First-principles data

a learned potential run on cubic PtRhP (F-43m, cubic), pair: Pt Rh finished: cost of the cheapest exchange of two atoms by a learned potential = 0.05 eV, height of the lowest other order in a small cell by a learned potential = -1 meV per atom